We ran DFT (r2SCAN) on LiPt2Ga (I4/mmm) and found that its unit-cell volume is 108.7 Å³ and its number of formula units Z is 2.